When Cu7Ag (Cmmm) is calculated with r2SCAN, the 400–700 nm absorption cross section per volume of a sphere in water in the small-particle limit is 29 μm²/μm³ and the 700–1350 nm absorption cross section per volume of a sphere in water in the small-particle limit is 1.1 μm²/μm³.

When YHfGa3 (Cmcm) is calculated with r2SCAN, the 400–700 nm absorption cross section per volume of a sphere in water in the small-particle limit is 15 μm²/μm³ and the 700–1350 nm absorption cross section per volume of a sphere in water in the small-particle limit is 6.3 μm²/μm³.